Simulation summary

| Formula | Symmetry | Theory | Result |
|---|---|---|---|
| C16H12ClFN2 | P-1 | r2SCAN+rVV10 | volume of the conventional unit cell (64 atoms) 643.2 Å³ |
| Co4Rh4W | Cm | DFT (PBEsol) | conventional cell volume (Z = 2) 222.7 Å³; volume per atom 12.37 Å³ |
| copper germanide (Cu3Ge) | P63/mmc | DFT (r2SCAN) | conventional cell volume 99.04 Å³; number of formula units Z 2 |
| Sm-type lithium metal | - | MACE-MPA-0 (machine-learned potential) | unit cell volume (hexagonal axes) 179.7 Å³; number of atoms in the cell 9 |